[self-consistent phonons (a learned potential corrected by r²SCAN+rVV10, on DFT's structure as the potential relaxed it when warm)] HgGe3Si4As2 (P-3m1): temperature from which it is stable by SCPH in a potential corrected to r2SCAN = 0.0 K, anharmonicity σ, without zero-point motion, at 300 K by SCPH in a potential corrected to r2SCAN = 0.18, static frequency of the softest mode that doubles the cell at 300 K by SCPH in a potential corrected to r2SCAN = 15 cm⁻¹, static frequency of the lowest optical mode at Γ at 300 K by SCPH in a potential corrected to r2SCAN = 9 cm⁻¹, static frequency of the lowest optical mode at Γ, if it's polar, at 300 K by SCPH in a potential corrected to r2SCAN = 9 cm⁻¹, lowest static frequency in the superlattice at 300 K by SCPH in a potential corrected to r2SCAN = 9 cm⁻¹